| Crystal | Symmetry | Theory | Remark | Total spin moment [μB/formula unit] |
|---|---|---|---|---|
| KMgFeTe3 | Cmcm, No. 63 | r²SCAN | - | 0.00 |
| Cs2Ni3Sn5 | R-3m, No. 166 | GGA-PBE | - | 0.00 |
| K3Fe4(PO4)4 | P1 | r²SCAN | the magnetic order is undecided | 8.12 |
| MnVAs2Br2 | Pm | LDA | another spin order may be lower | 3.76 |
| RbNbS3 | Cmc21 | r2SCAN+rVV10 | - | 0.00 |
| NiMnSb | I-4m2, No. 119 | SCAN | not the ground state | 0.00 |
| CoAs2O6 | P-31m, No. 162 | GGA-PBEsol | not the ground state | 3.00 |
| CaLa2Te4 | P2/m, No. 10 | r2SCAN+rVV10 | - | 0.00 |
| Sr24AlSb8O3(BO3)7 | P-6m2, No. 187 | r2SCANh | - | 0.00 |
| Pr3Os4Ge13 | Pm-3n, No. 223 | r²SCAN | 4f moments left out | 0.00 |
| Mn2FeCrO6 | R3 | r²SCAN | - | 6.0 |
| Fe4InAlB4 | Cmmm, No. 65 | LAK | not the ground state | 6.16 |
| PuSi3 | P4/mmm, No. 123 | HISS | - | 0.00 |
| Th3MnSi5 | Fdd2, No. 43 | r²SCAN | - | 0.00 |
| Ta3Pt2B4 | Immm, No. 71 | r²SCAN | - | 0.00 |
| TiTc2Sb | Fm-3m, No. 225 | r2SCAN+rVV10 | - | 0.00 |
| FeRhIr | I4mm | r²SCAN | - | 0.00 |
| BaCu | R-3m | r2SCAN+rVV10 | - | 0.00 |
| Ca2Mn2O5 | Cm, No. 8 | r2SCAN+U | - | 8.00 |
| K2ZnCrF6 | P4/mmm, No. 123 | r2SCAN+U | - | 0.00 |
| TiCrH4 | P4/mmm, No. 123 | r²SCAN | - | 2.65 |
| manganese(II) selenate (MnSeO4) | Pnma, No. 62 | LDA+U | not the ground state | 5.00 |
| La4Ga2Sn5 | C2/m | r²SCAN | - | 0.00 |
| SnF3 | Pm-3m, No. 221 | GGA-PBE | - | 0.00 |